| Crystal | Symmetry | System | Theory | Frequency of the lowest Γ-point optical mode (negative values denote imaginary frequencies) [1/cm] |
|---|---|---|---|---|
| InAl₄SbAs₄ | R3m | (112̄0) biaxial strain, ε∥ = +1%, ε⊥ = 0 | HSE06 hybrid DFT | 40.84 |
| Pb3Nb2SnO9 | P-3m1 | - | MACE-MPA-0 (machine-learned potential) | -62.08 |